First-principles data

Crystal	Space group	Case	Method	Result
Rb2Mo2O5(C2O4)2·2H2O	P21/c	-	r2SCAN+rVV10	E_hull 45 meV/atom; atomisation energy per atom 5.17 eV atom⁻¹; mass density 3.06 g cm⁻³
Cs2AgTaSe4	No. 70	-	r2SCAN+rVV10	mean atomic volume 35 Å³ per atom
BaBi2S4	No. 15	-	r2SCAN meta-GGA	mean atomic volume 35 Å³ per atom
Pnma SrIn2O4(001) on F-43m AlP(110)	-	-	r2SCAN+rVV10 with HSE06 band edges	valence band offset Ev(SrIn2O4) − Ev(AlP) -1.81 eV; conduction band offset Ec(SrIn2O4) − Ec(AlP) -0.591 eV
GdTaO4	P2/c	-	r2SCAN meta-GGA	enthalpy of formation -3.5 eV atom⁻¹
Ba2Pt6BSb	R-3m	-	r2SCAN meta-GGA	R(450 nm) 48 %; R(550 nm) 56 %; R(633 nm) 57 %; R(650 nm) 57 %
CsRb2LaI6	R3	-	r2SCAN+rVV10	enthalpy of formation -1.7 eV atom⁻¹
SrClBr	No. 166	lattice parameters set to BaClBr values	optB88-vdW	wavenumber of the lowest-lying optical phonon at the Brillouin zone centre (negative if imaginary) 52.29 cm⁻¹